Calculated properties

crystal & symmetry & functional & L* value & redness (a*) & CIELAB b* & chroma C* \\
\hline
Rh$_9$Ir$_2$Cu & P4/mmm & r²SCAN & 92 & 0.00 & 3 & 3 \\
La$_3$PtN & Pnma & r²SCAN & 73 & -2 & 20 & 20 \\
Nb$_2$CuZn & P4/mmm & r²SCAN & 77 & -2 & -3 & 3 \\
Pd$_5$SbAs & P4/mmm & r²SCAN & 79 & 0.00 & 7 & 7 \\
CdSnBi2 & I-42d & r²SCAN+rVV10 & 70 & -3 & 0.00 & 3 \\
PdCuAg$_2$ & Pmma & r²SCAN & 83 & 0.00 & 5 & 5 \\
Ti$_3$WCo$_2$ & P4/mmm & r²SCAN & 78 & 0.00 & -1 & 1 \\
Y4Ge2C & Cmce & r²SCAN & 72 & -4 & 5 & 6 \\
Sr$_3$Pt$_4$Ge$_2$ & C2/m & r²SCAN & 74 & 1 & 2 & 3 \\
WPd$_2$Pt$_3$ & P2/m & r²SCAN & 86 & 0.00 & 1 & 1 \\
BaSrAgAu & Amm2 & r²SCAN & 74 & 5 & -1 & 5 \\
Sr$_5$Zn$_2$Sn$_5$ & C2/m & r²SCAN & 75 & 3 & 4 & 5 \\
Pd$_5$Zn$_2$In & I4/mmm & r²SCAN & 83 & -1 & 7 & 7 \\
Ti$_3$TaAl$_2$C$_2$ & P3m1 & r²SCAN & 71 & 3 & -4 & 5 \\
SrMg$_6$Au$_4$ & P-6m2 & r²SCAN & 89 & -2 & 3 & 4 \\
Na$_6$Au$_2$Ga & R-3m & r²SCAN & 71 & 12 & -12 & 17 \\